Simulation summary

Sc1 Zn1 Zr4 [#123] | r²SCAN | absorption cross section per unit volume of a small sphere in water from 400 to 700 nm: 15 μm²/μm³ | absorption cross section per unit volume of a small sphere in water from 700 to 1350 nm: 5.3 μm²/μm³
Sr4Bi2N [I4/mmm] | r2SCAN+rVV10 | absorption cross section per unit volume of a small sphere in water from 400 to 700 nm: 2.9 μm²/μm³ | absorption cross section per unit volume of a small sphere in water from 700 to 1350 nm: 14 μm²/μm³